Cu5V2O8 (P2_1/c) / r²SCAN+U / free path beyond which half of the heat is carried at 300 K by the Boltzmann equation in r2SCAN+U 25.2 nm / share of the heat-carrying phonons' scattering that is by four-phonon collisions at 300 K by the Boltzmann equation in r2SCAN+U 17.8 %